Computed values

According to r²SCAN+rVV10, a TiSi2 (010) [Fddd]/BiSe2 (100) stack (remark: this method failed a lab check: work of separation) has a work of separation of 1.60 J/m².

At the r²SCAN+rVV10 level, a RbF (100)/Pb2OClF (010) stack shows a work of separation of 0.138 J/m², a shortest distance across of 3.25 Å and an interface dipole of -0.601 eV.

According to r²SCAN+rVV10, I-42d CaGeN2(001) on C2/m As2Te3(001) has a work of separation of 1.06 J/m², a shortest distance across of 1.80 Å and an interface dipole of 0.13 eV.

According to r²SCAN+rVV10, a Cu (111)/Cr2AlC (0001) stack has a work of separation of 4.19 J/m², a shortest distance across of 2.36 Å and a contact potential of 0.265 eV.

At the r²SCAN+rVV10 level, a Pb (100)/Ni3S2 (10-11) stack shows a work of separation of 1.14 J/m², a shortest distance across of 2.64 Å and a contact potential of -0.82 eV.

According to r²SCAN+rVV10, a trigonal GeO2 (10-10)/ZnGa2O4 (111) stack has a work of separation of 2.34 J/m² and a shortest distance across of 1.76 Å.

According to r²SCAN+rVV10, a Ta4AlC3 (0001)/GeSb2Te4 (0001) stack (remark: this method failed a lab check: work of separation) has a work of separation of 1.68 J/m².

At the r²SCAN+rVV10 level, a Ba2ZnSb2 (110)/MgF2 (110) stack shows a work of separation of 0.559 J/m², a shortest distance across of 2.57 Å and an interface dipole of -0.888 eV.

According to r²SCAN+rVV10, a TiAl3 (001)/Ag (111) stack, coincidence cell 3 has a work of separation of 2.60 J/m², a shortest distance across of 2.55 Å and a contact potential of -0.119 eV.

According to r²SCAN+rVV10, a MgS (100)/BiGaO3 (100) stack, coincidence cell 2 has a work of separation of 0.851 J/m², a shortest distance across of 2.06 Å and an interface dipole of 1.01 eV.

According to r²SCAN+rVV10, an InGaP2 (100) [zincblende (110)]/BiScO3 (010) stack has a work of separation of 0.88 J/m², a shortest distance across of 2.11 Å and an interface dipole of 0.61 eV.

At the r²SCAN+rVV10 level, an Ag2O3 (010)/K2Pt (111) stack shows a work of separation of 1.19 J/m², a shortest distance across of 2.50 Å and an interface dipole of 3.59 eV.